Calculated properties

With r2SCAN meta-GGA, we obtain for GdNi2B2C (#139) an unscreened free-carrier plasma energy ħω_p of 4.66 eV, a smallest principal Drude plasma energy ħω_p of 4.11 eV, a lowest plasmon excitation energy of 16.08 eV, an opaque-surface solar absorptance α_sol of 45 %, a daylight transmittance of a 10 nm film of 24 % and a width of the energy range where the principal components of Re ε differ in sign of 0.00 eV.
With r2SCAN meta-GGA, we obtain for La3Ni6Zn5 (#71) a minimum nickel–zinc bond distance d_min of 2.43 Å, a minimum Ni–Ni interatomic distance of 2.47 Å and a minimum lanthanum–nickel bond distance d_min of 2.79 Å.
Calculations on TlCu2SnBr8 (#2) with r²SCAN+rVV10 yield an E_hull of 54 meV atom⁻¹, a cohesive energy (E_coh) of 2.77 eV atom⁻¹, a theoretical density of 4.93 g/cm3 and an E_form (SOC) of -0.590 eV atom⁻¹.
Calculations on LiBa3Re2O9 (#164) with r2SCAN meta-GGA yield a mean Bader basin volume V_Bader of Li of 3.2 Å3, a mean Bader basin volume V_Bader of Ba of 21.1 Å3, a mean Bader basin volume V_Bader of Re of 9.7 Å3 and a mean Bader basin volume V_Bader of O of 12.6 Å3.
With r2SCAN meta-GGA, we obtain for Ag2AlSbS4 (#1) a C24 of 10.0 GPa, a C25 of -4.8 GPa, a C26 of -11.9 GPa, a C34 of 5.6 GPa, a C35 of -6.1 GPa and a C36 of -5.1 GPa.
With r2SCAN meta-GGA, we obtain for Ag2AuGe (#15) a CIELAB lightness L* of 88, a CIELAB a* of -1, a yellowness (b*) of 4 and a C* (CIELAB color) of 5.
Calculations on Cs2TaSBr5 (I4mm) with r²SCAN+rVV10 yield an electron effective mass m_n* (density of states) of 2.3 m₀, an effective conduction band density of states (300 K) of 9e+19 per cm³, a gap to the next-higher conduction band of 0.70 eV, a m_h of 1.9 m₀, a hole DOS effective mass of 4.4 m₀ and an effective density of states in the valence band at 300 K of 2.3e+20 per cm³.
Calculations on Lu2AlSi2 (#71) with r2SCAN meta-GGA (remark: metallic, and in good metals electrons carry most of the heat) yield an electron thermal conductivity k_e at 300 K (WF law) of 35 W/mK, a B/G of 1.48, a speed of longitudinal sound waves of 4.98 km/s, a transverse acoustic velocity of 2.97 km/s, a mean sound speed of 3.29 km/s, a Θ_D of 368 K and a glass limit of κ_lat of 0.86 W/mK.
Calculations on CuMnVS4 (Imma) (at 600 K) with r2SCAN meta-GGA (remark: metallic, and in good metals electrons carry most of the heat; the lattice part leaves out scattering by electrons, so may be too high) yield a lattice thermal conductivity κ_L in the a direction of 3.0 W/mK, a lattice contribution to the b-axis thermal conductivity of 3.1 W/mK and a lattice thermal conductivity along the c axis of 3.6 W/mK.
With r²SCAN+U, we obtain for cubic perovskite SrMnO3 (evaluated at temperature T = 300 K) a κ_lat of 8.3 W/mK, a κ_lat without phonon-isotope scattering of 8.3 W/mK, a lattice thermal conductivity at a crystallite size of 100 nm of 7.0 W/mK, a lattice thermal diffusivity of 2.7 mm²/s, a heat capacity at constant volume (C_v) of 3.02 MJ/(m³ K) and a mode-heat-capacity-weighted average anharmonic linewidth as a percentage of frequency of 3.6.
With r²SCAN+rVV10, we obtain for Be2CON2 (#62) a theoretical density of 2.31 g/cm3, an energy relative to competing phases of 84 meV atom⁻¹ and a cohesive energy (E_coh) of 6.01 eV atom⁻¹.
Calculations on FeP2O6 (#15) with r²SCAN+U yield a mean Bader basin volume V_Bader of Fe of 9.5 Å3, a mean Bader basin volume V_Bader of P of 2.8 Å3 and a mean Bader basin volume V_Bader of O of 15.6 Å3.